Simulation summary

## orthorhombic copper germanate, inner-shell 2p electrons of Cu atoms, reference: copper, in space group 225
DFT-r2SCAN results
remark: Divalent Cu's line probably comes out about 2 eV too low, so even the shift's sign may be wrong
initial state part of the shift: -0.83 eV

## Au4LaSi2 in Cmmm, inner-shell 3d electrons of La atoms, reference: fcc lanthanum, in space group 225
DFT-r2SCAN results
initial state part of the shift: 0.05 eV